Compound	Space group	Method	In quadrupolar coupling constant CQ (absolute value) [MHz]	Highest-frequency In NQR line [MHz]	Electric field gradient Vzz at Ge [×10²¹ V/m²]	EFG asymmetry parameter η at the Ge site	Ge quadrupolar coupling constant CQ (absolute value) [MHz]	Highest-frequency Ge NQR line [MHz]
tetragonal LaIr4In2Ge4	I-42m	r2SCAN	420	66.0	-16.8	0.32	79.7	13.2